Q: What does r2SCAN meta-GGA give for L12 ZrRh₃?
A: The net magnetic moment per formula unit is 0.00 μB.